Calculated properties

When Mg3P2 [P-3m1] is calculated with LDA, the formation energy is -0.66 eV/atom. When Mg3P2 (Ia-3) is measured, the formation enthalpy is -464.6 kJ/mol (298 K, relative to white phosphorus).

When CdHgS2 [Pna21] (-1.5% biaxial strain in the (001) plane) is calculated with mTASK, the hole mass (harmonic mean over directions) is 0.389 m_e.

When rhombohedral CdCo3O4 [R-3m] is calculated with PBEsol+SOC (remark: not the ground state), the magnetic moment is 1.09 μB/atom.

When monoclinic HfTi2Ni2Pd2As4 [Pm] is calculated with r2SCAN with spin–orbit coupling (remark: The undoped crystal's own electrons and holes change the coefficient by 10 μV/K or more up to 10²⁰ per cm³ at 300 K, up to 10²¹ at 600 K and up to 10²¹ at 900 K, and the second set's often at heavier doping and lower temperature too. Those values, of which some even have their sign reversed, hang on the overlap, and on giving electrons and holes the same relaxation time. r2SCAN can close a real gap. HSE06 gives these bands no gap), the undoped conductivity over relaxation time (third, 300 K) is 5.8 ×10¹⁸ per Ω m s, the undoped conductivity over relaxation time (third, 600 K) is 8.3 ×10¹⁸ per Ω m s and the undoped conductivity over relaxation time (third, 900 K) is 10 ×10¹⁸ per Ω m s.

When orthorhombic La2Al3Sn3 [Pmmm] is calculated with r2SCAN, the permittivity at 633 nm (ε1) is -16 and the permittivity at 633 nm (ε2) is 21.

We ran r2SCAN on tetragonal La2Ni4AuGe3 [P-4m2] and found that its states at the Fermi level per eV per atom of its element (La 5d) is 0.71, its states at the Fermi level per eV per atom of its element (La 4f) is 0.086, its states at the Fermi level per eV per atom of its element (Ni 3d) is 0.74, its states at the Fermi level per eV per atom of its element (Au 5d) is 0.18, its states at the Fermi level per eV per atom of its element (Ge 4s) is 0.045 and its states at the Fermi level per eV per atom of its element (Ge 4p) is 0.55.

When orthorhombic CoWTeO6 [P21212] is calculated with r2SCAN+U+rVV10, the electrons per atom (filled shells, Te 5p) is 1.8, the band centre from the valence band top (filled shells, Te 5p) is -4.73 eV, the electrons per atom (filled shells, O 2p) is 4.9 and the band centre from the valence band top (filled shells, O 2p) is -3.21 eV.

When triclinic Y7Cu16TiO32 [P1] is calculated with r2SCAN+U (remark: the magnetic order is undecided), the largest atomic moment is 0.64 μB, the magnetisation is 0.02 T and the lead of parallel spins over the best other order is 0.0 meV per magnetic atom.

We ran PBEsol on hexagonal Mn3Ge [P63/mmc] (under uniaxial strain of -2.25% in the [0001] direction) and found that its calculated band gap is 0.00 eV. In experiments on unstrained Mn3Ge (phase not stated), the band gap is 0 eV (a metal, no gap).

We ran r2SCAN on Y on Si(111) and found that its interface energy is -2.07 J/m².

We ran r2SCAN+rVV10 on monoclinic La5Se7 [C2/m] and found that its permittivity at 633 nm (ε1) is 6.9 and its permittivity at 633 nm (ε2) is 0.71.

We ran LDA on orthorhombic RhCo3 [Imm2] (remark: without LO-TO splitting) and found that its highest zone-center phonon is 318 cm-1.

When tetragonal LaPdGeN [P4/nmm] is calculated with r2SCAN, the shear modulus is 50.6 GPa, the Young's modulus is 134 GPa, the Poisson ratio is 0.33, the density is 7.85 g/cm³, the hydrostatic bulk modulus is 125 GPa and the universal anisotropy index is 0.69.

We ran HSE06 on trigonal K3NaTe2O8 [P-3m1] and found that its calculated least direct gap is 4.51 eV, its calculated band gap with spin-orbit coupling is 4.51 eV and its calculated least direct gap with spin-orbit coupling is 4.51 eV.

When migration of the Pt interstitial in rhombohedral LaAlO3 [R-3c] (neutral) is calculated with HSE06, the migration barrier (in all three dimensions) is 1.15 eV.

When monoclinic GaAl3N3As [Pm] (under uniaxial strain of -0.8% in the [100] direction) is calculated with PBEsol, the lowest optical phonon at the zone centre (negative if imaginary) is 82.71 cm⁻¹.